{"compound": "orthorhombic manganous carbonate", "space_group": "Pnma", "method": "r2SCAN+U", "average spin moment m_s per Mn site including the moments it induces [Bohr magnetons]": 5}